Simulation summary

formula  symmetry  functional  remark  result
Ba2NF  P-3m1, trigonal  PBE  -  conventional cell volume 92.37 Å³; number of formula units Z 1
Ni2ZrGe2  I4/mmm  r2SCAN  -  volume of the conventional unit cell (Z = 2) 146.5 Å³
Cd2Hg2SeTe3  Ima2, orthorhombic  PET-OMat-S (machine-learned potential)  -  conventional cell volume 1123 Å³; number of formula units Z 4; volume per atom 35.11 Å³
KNaNdNbO5  P4/nmm, tetragonal  r2SCAN  -  cell volume 271.3 Å³; number of atoms in the cell 18
KSrCO3F  P-6m2  PBEsol  -  unit cell volume 111.5 Å³; number of atoms in the cell 7
ZrSiC2  R3m  SevenNet-l3i5 (machine-learned potential)  -  unit cell volume (hexagonal axes, Z = 3) 166.9 Å³
CoMg2  P-3m1, trigonal  PBE  -  conventional cell volume (3 atoms) 51.37 Å³; volume per atom 17.12 Å³
Gd5Ge3C  P63/mcm  r2SCAN  -  conventional cell volume 418.9 Å³; number of atoms in the cell 18; volume per atom 23.27 Å³
Sr2BiAsO2Te3  Cm  PBEsol  -  cell volume V 468.4 Å³; number of atoms in the cell 18
SrPbF6 (strontium hexafluoroplumbate)  P312, trigonal  MS0  -  unit-cell volume 147.3 Å³; number of atoms in the cell 8
NiAl3O6  P1, triclinic  r2SCAN+U  -  conventional cell volume 86.80 Å³; number of formula units Z 1
Ir2CoZn  I-4m2  PET-OMat-S (machine-learned potential)  -  volume of the unit cell (Z = 2) 106.2 Å³
HfZr3Se8  P-4m2  MACE-MPA-0 (machine-learned potential)  -  unit cell volume 291.0 Å³; number of formula units Z 1
In2Ga2Te3S  Cm, monoclinic  PET-OMAD-S (machine-learned potential)  doubtful: the cells may differ in a second way, such as a distortion that only some of them made, so their differences needn't come from the stated change  unit cell volume (16 atoms) 436.6 Å³
CoPt2NiSi4  Pm, monoclinic  SevenNet-0 (machine-learned potential)  -  cell volume V 108.7 Å³; number of atoms in the cell 8
Yb2Pd2Cd  P4/mbm, tetragonal  r2SCAN  -  unit cell volume 217.4 Å³; number of formula units Z 2; volume per atom 21.74 Å³